BaAlGaPo4 [I222] | PET-MAD-S 1.6 (machine-learned potential) | volume of the unit cell: 537.5 Å³ | number of atoms in the cell: 14 | volume per atom: 38.39 Å³
Ba3Al4O9 [P-31c] | DFT-PBEsol | cell volume V: 544.6 Å³ | number of formula units Z: 2
In2AlGaNAs3 [Cm, monoclinic] | DFT-r2SCAN | unit cell volume: 346.8 Å³ | number of formula units Z: 2 | volume per atom: 21.67 Å³
eta-AuSn4 [Ccce, orthorhombic] | PET-OMAD-S (machine-learned potential) | cell volume V (20 atoms): 495.9 Å³